At the PET-OMat-S (machine-learned potential) level, HfRh3 (Pm-3m) shows a volume of the conventional unit cell (Z = 1) of 61.08 Å³.
According to r2SCAN, CuIn2AsSe2 (I-4m2) has a volume of the conventional unit cell (Z = 2) of 310.7 Å³.